Simulation summary

At the r2SCAN meta-GGA level, SnPd7Si2 in No. 139 shows a CIELAB lightness L* of 80, an a* value of -1, a colour coordinate b* of 2 and a chroma (C*_ab) of 2.
At the r2SCAN meta-GGA level, Cu3Pd4Mg in No. 123 shows a CIELAB lightness L* of 83, an a* value of 0.00, a colour coordinate b* of 5 and a chroma (C*_ab) of 5.
According to r2SCAN meta-GGA, Mg23Ce6Sb in No. 225 has a CIELAB lightness L* of 81, an a* value of 0.00, a colour coordinate b* of 0.00 and a chroma (C*_ab) of 0.00.
According to r2SCAN meta-GGA, Zn2AuIr in No. 123 has a CIELAB lightness L* of 77, an a* value of -1, a colour coordinate b* of 2 and a chroma (C*_ab) of 2.
According to r2SCAN meta-GGA, Al2Ru3Sc in No. 65 has a CIELAB lightness L* of 69, an a* value of 5 and a chroma (C*_ab) of 5.
According to r2SCAN meta-GGA, PdCu4Au in P21/m has a CIELAB lightness L* of 84, an a* value of 1, a colour coordinate b* of 6 and a chroma (C*_ab) of 6.
At the r2SCAN meta-GGA level, ZnRhNb in No. 44 shows a CIELAB lightness L* of 76, an a* value of 2, a colour coordinate b* of 1 and a chroma (C*_ab) of 2.
At the r2SCAN meta-GGA level, RhRuHfSc in No. 216 shows a CIELAB lightness L* of 73, an a* value of 0.00, a colour coordinate b* of 8 and a chroma (C*_ab) of 8.
At the r2SCAN meta-GGA level, AlAg2Ca in No. 62 shows a CIELAB lightness L* of 85, an a* value of 0.00, a colour coordinate b* of -1 and a chroma (C*_ab) of 1.
At the r2SCAN meta-GGA level, LaBaN4 in No. 5 shows a CIELAB lightness L* of 76, an a* value of 5, a colour coordinate b* of 29 and a chroma (C*_ab) of 29.
At the r2SCAN meta-GGA level, BaPtSi4 in C2/m shows a CIELAB lightness L* of 78, an a* value of 0.00, a colour coordinate b* of 2 and a chroma (C*_ab) of 2.
According to r2SCAN meta-GGA, Ru3Ta2Hf in No. 123 has a CIELAB lightness L* of 75, an a* value of -2, a colour coordinate b* of -5 and a chroma (C*_ab) of 5.
According to r2SCAN meta-GGA, Ba3Au4Ga4 in Immm has a CIELAB lightness L* of 81, an a* value of 0.00, a colour coordinate b* of 3 and a chroma (C*_ab) of 3.
At the r2SCAN meta-GGA level, Co5Fe in No. 65 shows a CIELAB lightness L* of 83, an a* value of -2, a colour coordinate b* of 6 and a chroma (C*_ab) of 6.
At the r2SCAN meta-GGA level, SnZr4C2P in No. 187 shows a CIELAB lightness L* of 77, an a* value of -1, a colour coordinate b* of 9 and a chroma (C*_ab) of 9.
According to r2SCAN+rVV10, La4Sb2AsP in No. 10 has a CIELAB lightness L* of 64, an a* value of 2, a colour coordinate b* of -7 and a chroma (C*_ab) of 7.
According to r2SCAN meta-GGA, IrRh in No. 141 has a CIELAB lightness L* of 91, an a* value of -1, a colour coordinate b* of 1 and a chroma (C*_ab) of 2.
At the r2SCAN meta-GGA level, Ni9MoTi2 in No. 123 shows a CIELAB lightness L* of 85, an a* value of 0.00, a colour coordinate b* of -1 and a chroma (C*_ab) of 1.
At the r2SCAN meta-GGA level, RhCrNb6 in No. 139 shows a CIELAB lightness L* of 83, an a* value of 3, a colour coordinate b* of 3 and a chroma (C*_ab) of 4.
According to r2SCAN meta-GGA, AuTaTi2 in No. 123 has a CIELAB lightness L* of 78, an a* value of 1, a colour coordinate b* of 5 and a chroma (C*_ab) of 5.
According to r2SCAN meta-GGA, AlAuMoTi in No. 47 has a CIELAB lightness L* of 76, an a* value of 3, a colour coordinate b* of -2 and a chroma (C*_ab) of 3.
According to r2SCAN meta-GGA, CuNdGe2 in No. 63 has a CIELAB lightness L* of 80, an a* value of 0.00, a colour coordinate b* of 5 and a chroma (C*_ab) of 5.
At the r2SCAN meta-GGA level, CuRh2Ti in No. 123 shows a CIELAB lightness L* of 85, an a* value of -1, a colour coordinate b* of -3 and a chroma (C*_ab) of 3.
According to r2SCAN meta-GGA, Al3Au6Ca2 in No. 167 has a CIELAB lightness L* of 82, an a* value of 1, a colour coordinate b* of 7 and a chroma (C*_ab) of 7.